First-principles data

| Compound | Symmetry | Theory | Remark | top zone-centre optical mode [cm^-1] |
|---|---|---|---|---|
| α-AlH₃ | - | r2SCAN meta-GGA | without LO-TO splitting | 2069 |
| SrBa₂S₃ | P3̄m1, #164 | MACE-MPA-0 (machine-learned potential) | without LO-TO splitting | 242 |
| ScZn₂BiO₆ | R3, #146 | r2SCAN meta-GGA | without LO-TO splitting | 642 |
| Ni₆Fe₅Si | C2/m, #12 | DFT (PBEsol) | without LO-TO splitting | 342 |